According to r²SCAN, the (111) surface of ZrNbGaGe3 (C2) has a surface energy of 1.50 J/m^2.
At the r2SCAN+rVV10 level, the (01-12) surface of delafossite AgInO2 (R-3m) shows a surface energy of 0.96 J/m^2.
At the r²SCAN level, the (01-12) facet of titanium vanadium oxide (TiVO<sub>3</sub>) (R3c, rhombohedral) (remark: may be polar) shows a surface energy of 1.48 J/m^2.
According to r²SCAN, the (10-1) beta-ruthenium tetraphosphide surface (P-1, triclinic) has a surface energy of 1.46 J/m^2.
According to r2SCAN+rVV10, the (100) facet of antimonselite (antimony selenide) (terminated by Se over Sb) has a surface energy of 0.22 J/m^2.
At the r²SCAN level, the (100) C15 GdIr<sub>2</sub> surface (terminated by a half-occupied layer of Ir over Gd) shows a surface energy of 2.09 J/m^2.
At the r²SCAN level, the (110) surface of Mg5SeS4 (I4/mmm) (ending in Mg5SeS4 over Mg5SeS4) shows a surface energy of 0.45 J/m^2.
According to GGA-PBEsol, the (010) facet of magnesium beryllium cadmium telluride (MgBeCd<sub>2</sub>Te<sub>4</sub>) (Cm, monoclinic) (11.0 Å film) has a surface energy of 0.28 J/m^2.